Calculated properties

formula & space group & theory & result \\
\hline
Hf$_{2}$ZrW$_{3}$N$_{6}$ & P3, No. 143 & PBEsol & unit cell volume (12 atoms) 135.9 Å³ \\
Hf$_{3}$GeO$_{8}$ & P-43m, No. 215 & LDA & unit cell volume 123.5 Å³; number of atoms in the cell 12; volume per atom 10.29 Å³ \\
Ca$_{2}$LaSc & P4mm, No. 99 & PBEsol & unit cell volume 137.1 Å³; number of formula units Z 1 \\
La$_{2}$RuOsSi$_{2}$ & P-4m2, No. 115 & r2SCAN & unit cell volume 130.2 Å³; number of atoms in the cell 6 \\